We ran r2SCAN+rVV10 on Si1 Ta4 Te4 in P4/m, No. 83 and found that its total spin moment is 0.00 μB per formula unit.
When As2 Mg3 in R32, No. 155 is calculated with r2SCAN, the total spin moment is 0.00 μB per formula unit.
We ran r2SCAN+D3(BJ) on Br3 Ce1 in Cmcm, No. 63 (remark: other calculations of this phase find no net moment) and found that its total spin moment is 1.0 μB per formula unit.
When In2 O4 W1 in P-3m1, No. 164 is calculated with r2SCAN, the total spin moment is 0.00 μB per formula unit.
When LaMgSi2 in I41/amd is calculated with r2SCAN, the total spin moment is 0.00 μB per formula unit.
When Mo2 Te8 Ti1 V1 in Pmm2, No. 25 is calculated with BEEF-vdW (remark: another spin order may be lower), the total spin moment is 0.69 μB per formula unit.
When EuAg2Ga2 in I4/mmm is calculated with WC (remark: another spin order may be lower), the total spin moment is 6.97 μB per formula unit.
We ran r2SCAN+rVV10 on Cu1 O8 V3 in C2/m, No. 12 and found that its total spin moment is 0.00 μB per formula unit.
We ran PBE on CrTaO4 in Cmmm and found that its total spin moment is 0.00 μB per formula unit.
When Ag1 Au1 Cd2 in Fm-3m, No. 225 is calculated with r2SCAN, the total spin moment is 0.00 μB per formula unit.
When Co4 Ga3 Ge1 in R3, No. 146 is calculated with r2SCAN, the total spin moment is 3.17 μB per formula unit.
We ran r2SCAN on HoOF in R-3m (remark: 4f moments left out) and found that its total spin moment is 0.00 μB per formula unit.
When Cd12 In1 N1 Te15 Zn3 in R3m, No. 160 is calculated with HSE06, the total spin moment is 0.00 μB per formula unit.
We ran r2SCAN on RhVO4 in I41md and found that its total spin moment is 0.00 μB per formula unit.
We ran optB88-vdW+U+SOC on F5 Mn1 Rb2 in P4/mmm, No. 123 (remark: not the ground state) and found that its total spin moment is 4.00 μB per formula unit.
When Cd1 Ni4 Np1 in F-43m, No. 216 is calculated with r2SCAN, the total spin moment is 0.00 μB per formula unit.
We ran r2SCAN+D4 on As2 Se2 Te1 in P1, No. 1 and found that its total spin moment is 0.00 μB per formula unit.
We ran r2SCAN+U on In1 O18 V7 in C2, No. 5 (remark: the magnetic order is undecided) and found that its total spin moment is 2.00 μB per formula unit.
When La6 Os3 Ru13 Th2 in R-3m, No. 166 is calculated with r2SCAN, the total spin moment is 0.00 μB per formula unit.
When Ge7 Re3 in Cmcm, No. 63 is calculated with r2SCAN, the total spin moment is 0.00 μB per formula unit.
We ran PBEsol on CsRh2As2 in I4/mmm and found that its total spin moment is 0.00 μB per formula unit.
When Cl5 K2 Ni1 in I4mm, No. 107 is calculated with r2SCAN50, the total spin moment is 1.00 μB per formula unit.
We ran r2SCAN+rVV10 on As2 In1 Ru1 in Pm, No. 6 and found that its total spin moment is 0.00 μB per formula unit.
We ran r2SCAN+rVV10 on I7 Mo1 Zr1 in C2/m, No. 12 and found that its total spin moment is 0.00 μB per formula unit.